DFT results

ScAlTeO6 (space group P-31c), Al on Te's site; r²SCAN with HSE06 band edges (remark: further charges may be stable); no. of unpaired electrons for defect charge 0 3; no. of unpaired electrons for defect charge -2 1; no. of unpaired electrons for defect charge -3 0.00